copper chromium diselenide (No. 160)
functional: HSE06
calculated band gap: 0.94 eV